{"formula": "NiSnBr6", "sg": "P-31c", "xc": "r²SCAN+U+rVV10 shifted to the HSE06 gap", "refractive index perpendicular to the c axis at 589 nm": 2.22, "refractive index for 589 nm light polarised parallel to the c-axis": 2.17}
{"formula": "Na3Mn(BO3)(PO4)", "sg": "P21/m", "xc": "r²SCAN+U shifted to the HSE06 gap", "refractive index at 589 nm for light polarized along b": 1.56, "index of refraction at 589 nm approximately perpendicular to the bc-plane": 1.67, "n(589 nm) at 7° from c": 1.78}